Q: What does r2SCAN meta-GGA give for cubic AlCr$_{4}$S$_{8}$ (space group F-43m)?
A: The mass density is 3.39 g/cm3, the energy relative to competing phases is 21 meV/atom, the cohesive energy is 4.20 eV per atom and the electronic DOS g(E$_{F}$) is 0.70 per eV per atom.